- K₂Cu₉S₆ (Amm2): r2SCAN meta-GGA magnetic moment 0.00 μB per formula unit